Calculated properties

GGA-PBE predicts that CaCdSn2 (P4/mmm, No. 123) has a cell volume V (4 atoms) of 104.9 Å³.
GGA-PBEsol predicts that Al2Cu (P21/m, No. 11) has a cell volume V (6 atoms) of 85.23 Å³.
r²SCAN gives La3Ni2Ge2 (Immm, No. 71) a cell volume V (14 atoms) of 331.9 Å³.
r²SCAN predicts that Ca3AuZn3 (C2/m, No. 12) has a cell volume V (Z = 4) of 673.4 Å³ and a volume per atom of 24.05 Å³.
GGA-PBE gives HfOsGe (Pnma, No. 62) a cell volume V (12 atoms) of 201.8 Å³.
SCAN predicts that chalcopyrite AgGaSe2 (I-42d) has a cell volume V (Z = 4) of 395.2 Å³ and a volume per atom of 24.70 Å³.
GGA-PBEsol predicts that Sc3Ti3FeBiSb (P-62m, No. 189) has a cell volume V of 353.7 Å³, a number of atoms in the cell of 18 and a volume per atom of 19.65 Å³.
GFN1-xTB (tight binding) gives Bi3InSe6 (R3m, No. 160) a cell volume V (hexagonal axes) of 768.8 Å³ and a number of atoms in the cell of 30.
DFT-LDA predicts that B2 NiAl (Pm-3m) has a cell volume V (2 atoms) of 22.78 Å³.
PET-MAD-S 1.6+D3(BJ) (machine-learned potential) predicts that LaHCl2 (R3m, No. 160) has a cell volume V (hexagonal axes, Z = 3) of 272.4 Å³.
r²SCAN gives Al4Te3S3 (Cm, No. 8) a cell volume V of 562.2 Å³, a number of atoms in the cell of 20 and a volume per atom of 28.11 Å³.
PET-OMat-S+D3(BJ) (machine-learned potential) predicts that ZnN4H8Cl2 (C2/m, No. 12) has a cell volume V (30 atoms) of 281.6 Å³.
r²SCAN gives BaPd3As (Imma) a cell volume V (Z = 4) of 436.0 Å³ and a volume per atom of 21.80 Å³.
HSE predicts that K3Ag2Au7Se6 (C2/m) has a cell volume V (Z = 2) of 1160 Å³.
TM predicts that MgHfZrAg (P4mm) has a cell volume V (4 atoms) of 82.10 Å³ and a volume per atom of 20.52 Å³.
r²SCAN predicts that BeB2N2 (P63/mmc, No. 194) has a cell volume V of 60.90 Å³ and a number of atoms in the cell of 10.